DFT results

[r²SCAN+rVV10] amorphous Al60Hf40 oxide (remark: a learned potential made the glass): vibrational entropy (300 K) = 1.94 k_B per atom, zero-point energy = 80.9 meV per atom
[r²SCAN+rVV10] VHSe (space group P21/m): energy above the hull (EAH) = 199 meV per atom, atomisation energy per atom = 3.84 eV atom⁻¹, density of states at the Fermi energy = 0.14 per eV per atom, unenhanced Sommerfeld coefficient γ = 1.02 mJ/(mol K²), crystallographic density Dx = 5.07 g/cc